Simulation summary

Task: estimate the r²SCAN+rVV10 result for Ni2CoTe3 (P21/m).
Answer: unsigned on-site spin magnetic moment (Co, w/ SOC) 1.66 μB and total ms (with SOC) 1.67 μB per formula unit

Q: What does r²SCAN+rVV10 give for CaEu2I6 (P-31m)?
A: The unsigned on-site spin magnetic moment (Eu, w/ SOC) is 6.91 μB and the total ms (with SOC) is 13.96 μB per formula unit.

Q: What does r²SCAN+rVV10 give for NaSrPuCl6 (P-31c)?
A: The unsigned on-site spin magnetic moment (Pu, w/ SOC) is 4.55 μB and the total ms (with SOC) is 4.86 μB per formula unit.

Task: estimate the r²SCAN+rVV10 result for Rb2OsOCl5 (I4mm).
Answer: unsigned on-site spin magnetic moment (Os, w/ SOC) 0.33 μB and unsigned on-site spin magnetic moment (O, w/ SOC) 0.29 μB

Task: estimate the r²SCAN+rVV10 result for Rb2YPaSe4 (P2/m).
Answer: unsigned on-site spin magnetic moment (Pa, w/ SOC) 1.22 μB

Task: estimate the r²SCAN+U result for BaNpVO6 (P312).
Answer: unsigned on-site spin magnetic moment (Np, w/ SOC) 1.10 μB, unsigned on-site spin magnetic moment (V, w/ SOC) 0.75 μB and total ms (with SOC) 1.93 μB per formula unit

Q: What does r²SCAN+U give for CoFeTa4O12 (Cmmm)?
A: The unsigned on-site spin magnetic moment (Co, w/ SOC) is 2.63 μB and the unsigned on-site spin magnetic moment (Fe, w/ SOC) is 3.48 μB.

Q: What does r²SCAN+U give for Ac2AlVO6 (C2/m)?
A: The unsigned on-site spin magnetic moment (V, w/ SOC) is 1.49 μB.